HfTa2Ga4 (space group I4/mmm); r2SCAN; interband ε2 (0.5 eV): 59; interband ε2 (0.75 eV): 50; interband ε2 (1 eV): 33; interband ε2 (1.25 eV): 30; interband ε2 (1.5 eV): 28; interband ε2 (2 eV): 21
LaY2N3 (space group C2/m); HSE06+SOC; undoped conductivity over relaxation time (600 K): 0.00042 ×10¹⁸ per Ω m s; undoped conductivity over relaxation time (900 K): 0.026 ×10¹⁸ per Ω m s
SmGd2AlN (space group P4/mmm); PBEsol; formation energy: -0.88 eV per atom
CoRuRh2Ir4 (space group P2/m); r2SCAN; nearest neighbours (Co–Ir): 2.64 Å; nearest neighbours (Ru–Ir): 2.64 Å; nearest neighbours (Rh–Rh): 2.68 Å
Nb6WGa (space group Pm-3); r2SCAN; states at the Fermi level per eV per atom of its element (Nb 4d): 0.67; states at the Fermi level per eV per atom of its element (W 5d): 0.72; states at the Fermi level per eV per atom of its element (Ga 4s): 0.024; states at the Fermi level per eV per atom of its element (Ga 4p): 0.084
Sm2SnS5 (space group Pbam); r2SCAN (remark: 4f levels left out); energy above hull: 0.0 meV/atom; density: 5.57 g/cm³; formation energy with spin-orbit coupling: -1.687 eV/atom
silver tetraiodomercurate (space group P-42m); r2SCAN+rVV10 shifted to the HSE06 gap; refractive index at 589 nm (across c): 2.57; refractive index at 589 nm (along c): 2.56
Ag2InGeSe4 (space group Pmn21); r2SCAN+rVV10; field gradient Vzz (Ag): 2.06 ×10²¹ V/m²; field gradient's asymmetry (Ag): 0.85; field gradient Vzz (In): 2.75 ×10²¹ V/m²; field gradient's asymmetry (In): 0.08; quadrupole coupling size (In): 51.4 MHz; highest NQR line (In): 8.56 MHz
PdPt11Te6 (space group P1), far pair; r2SCAN (remark: doubtful: the cells may differ in a second way, such as a distortion that only some of them made, so their differences needn't come from the stated change); interaction energy of the pair (negative for attraction): -0.008 eV
MoTeSe (space group P-3m1); phonons at Γ and the response to a field (r2SCAN+rVV10); static permittivity, as AMSET was given it: 15.2; polar phonon's effective energy: 29 meV
gallium(III) telluride (space group I41md), electrons in the conduction band; r2SCAN+SOC (remark: The undoped crystal's own electrons and holes change the coefficient by 10 μV/K or more up to 10¹⁸ per cm³ at 900 K, and the second set's often at heavier doping and lower temperature too. Those values hang on the gap, and on giving electrons and holes the same relaxation time. r2SCAN usually makes a gap too narrow. HSE06 gives these bands a gap of 1.41 eV); Seebeck coefficient at 600 K (doping 1e+18 per cm³): -610 μV/K; Seebeck coefficient at 600 K (doping 1e+19 per cm³): -413 μV/K; Seebeck coefficient at 600 K (doping 1e+20 per cm³): -225 μV/K; Seebeck coefficient at 600 K (doping 1e+21 per cm³): -75 μV/K
Na3B5O9·H2O (space group Pca21); HSE06; theoretical least direct gap: 6.55 eV; theoretical band gap with spin-orbit coupling: 6.55 eV
Cr3FeAs4 (space group P2/m); r2SCAN; electrons per atom (filled shells, As 4p): 3.8; band centre from the Fermi level (filled shells, As 4p): -3.49 eV
cubic Sc3In; r2SCAN; reflectance (450 nm): 38 %; reflectance (550 nm): 52 %; reflectance (633 nm): 61 %; reflectance (650 nm): 61 %
CaY2HfO6 (space group R3); r2SCAN shifted to the HSE06 gap; refractive index at long wavelengths: 1.91; electronic permittivity: 3.64; refractive index at 589 nm: 1.94; birefringence at long wavelengths: 0.042; birefringence at 589 nm: 0.045; Abbe number: 46
Li4Sr3Si2N6 (space group C2/m); r2SCAN shifted to the HSE06 gap; refractive index at 589 nm (at 17° from c): 2.14; refractive index at 589 nm (at 17° from a): 2.20; refractive index at 589 nm (along b): 2.24